{"formula": "FeB2", "sg": "P63/mmc", "case": "(10-10) surface, 4.8 Å film", "xc": "PBEsol+DMFT", "linear specific heat coefficient γ [mJ/(mol K²)]": 8.667}